DFT results

When MgSc2O4 [R3m] (on the lattice of MgGa2O4) is calculated with HSE06+BSE, the lowest direct exciton binding energy is 0.736 eV, the E_X (lowest bright state) is 5.304 eV and the n(589 nm) with excitonic effects is 1.964.
We ran HSE06+BSE on Sr₂ZrSnO₆ [Fm3̄m, no. 225] and found that its lowest direct exciton binding energy is 0.677 eV and its n(589 nm) with excitonic effects is 2.049.
When wolframite InTaO4 [P2/c] (-0.5% uniaxial strain along [010]) is calculated with HSE06+BSE, the lowest direct exciton binding energy is 0.527 eV and the n(589 nm) with excitonic effects is 2.232.
We ran HSE06+BSE on C₂H₈FN₄O₄P [Cc, no. 9] (1.5 GPa) and found that its lowest direct exciton binding energy is 2.754 eV, its E_X (lowest bright state) is 5.073 eV and its n(589 nm) with excitonic effects is 1.704.